Calculated properties

SnMo₆Se₈ (R3̄, No. 148); r2SCAN; elastic constant (C11) 78.8 GPa; elastic constant (C12) 48.9 GPa; elastic constant (C13) 43.1 GPa; elastic constant (C33) 168 GPa; elastic constant (C44) 26.8 GPa; elastic constant (C14) 6.8 GPa
Mg₃Ta₂Al₁₈ (Fd3̄m, No. 227); r2SCAN; elastic constant (C11) 164 GPa; elastic constant (C12) 58.6 GPa; elastic constant (C44) 70.1 GPa
Li₂Sr₄Al₂Ta₂ON₈ (P2₁/c, No. 14); r2SCAN; elastic constant (C44) 64.9 GPa; elastic constant (C55) 44.7 GPa; elastic constant (C66) 56.8 GPa; elastic constant (C15) 24.4 GPa; elastic constant (C25) 2.0 GPa; elastic constant (C35) 20.7 GPa
La4Rh7P6 (Im-3m); r2SCAN; elastic constant (C11) 143 GPa; elastic constant (C12) 120 GPa; elastic constant (C44) 72.6 GPa
Nd₂Co(SO₄)₂(TeO₃)₂ (P1̄, No. 2); r2SCAN+U; elastic constant (C11) 97.8 GPa; elastic constant (C12) 30.1 GPa; elastic constant (C13) 42.1 GPa; elastic constant (C22) 93.7 GPa; elastic constant (C23) 37.1 GPa; elastic constant (C33) 73.8 GPa
AlRuF6 (R-3); r2SCAN; elastic constant (C15) -15.8 GPa
Y₅Co₂Al (I4/mcm, No. 140); r2SCAN; elastic constant (C11) 79.6 GPa; elastic constant (C12) 48.3 GPa; elastic constant (C13) 48.0 GPa; elastic constant (C33) 66.6 GPa; elastic constant (C44) 34.3 GPa; elastic constant (C66) 36.0 GPa
Gd2Ge2O7 (P1); r2SCAN; elastic constant (C44) 54.4 GPa; elastic constant (C55) 33.8 GPa; elastic constant (C66) 40.2 GPa; elastic constant (C14) -16.1 GPa; elastic constant (C15) 5.1 GPa; elastic constant (C16) -13.6 GPa
BaFe₂F₇ (P1̄, No. 2); r2SCAN+U; elastic constant (C24) 8.9 GPa; elastic constant (C25) 6.4 GPa; elastic constant (C26) -6.0 GPa; elastic constant (C34) 1.5 GPa; elastic constant (C35) -5.1 GPa; elastic constant (C36) 4.3 GPa
La4YSc (Cmmm); r2SCAN; elastic constant (C11) 40.6 GPa; elastic constant (C12) 22.6 GPa; elastic constant (C13) 19.5 GPa; elastic constant (C22) 45.7 GPa; elastic constant (C23) 22.9 GPa; elastic constant (C33) 40.0 GPa
BaSr₃Co₄O₁₂ (P1, No. 1); r2SCAN+U; elastic constant (C11) 244 GPa; elastic constant (C12) 21.6 GPa; elastic constant (C13) 40.7 GPa; elastic constant (C22) 157 GPa; elastic constant (C23) 58.6 GPa; elastic constant (C33) 157 GPa
LaPd₄Ga (Cmmm, No. 65); r2SCAN; elastic constant (C11) 187 GPa; elastic constant (C12) 99.9 GPa; elastic constant (C13) 94.4 GPa; elastic constant (C22) 204 GPa; elastic constant (C23) 97.3 GPa; elastic constant (C33) 229 GPa